{"compound": "ZnGeAsP", "space_group": "#24", "method": "r2SCAN meta-GGA", "vibrational entropy S_vib at T = 50 K [J/(mol K)]": 11.6, "vibrational entropy S_vib at T = 100 K [J/(mol K)]": 37.2, "vibrational entropy S_vib at T = 200 K [J/(mol K)]": 84.0, "vibrational entropy S_vib at T = 298 K [J/(mol K)]": 118.4, "vibrational entropy S_vib at T = 600 K [J/(mol K)]": 184.4, "vibrational entropy S_vib at T = 1000 K [J/(mol K)]": 234.4}
{"compound": "WMoGe₄", "space_group": "#123", "system": "(1 1 0) face, 4.7 Å thick film", "method": "PBEsol+DMFT", "Sommerfeld coefficient γ [mJ/(mol K²)]": 12.144}
{"compound": "Y2RhSi2", "space_group": "P4/mbm", "method": "r2SCAN meta-GGA", "E_hull [meV atom⁻¹]": 62, "cohesive energy (E_coh) [eV/atom]": 5.58, "density of states at the Fermi energy [per eV per atom]": 0.47, "Sommerfeld constant without mass enhancement [mJ/(mol K²)]": 5.55, "mass per unit volume [g cm⁻³]": 5.85}
{"compound": "Rb2TiTeO6", "space_group": "R3", "method": "r2SCAN meta-GGA", "isochoric heat capacity CV at T = 50 K [J/(mol K)]": 46, "isochoric heat capacity CV at T = 100 K [J/(mol K)]": 93, "isochoric heat capacity CV at T = 200 K [J/(mol K)]": 157, "isochoric heat capacity CV at T = 298 K [J/(mol K)]": 193, "isochoric heat capacity CV at T = 600 K [J/(mol K)]": 232, "isochoric heat capacity CV at T = 1000 K [J/(mol K)]": 243}